Calculated properties

| compound | space group | method | average volume per atom [Å³/atom] |
|---|---|---|---|
| orthorhombic Ca2 O4 Ti1 | #26 | r2SCAN meta-GGA | 12.4 |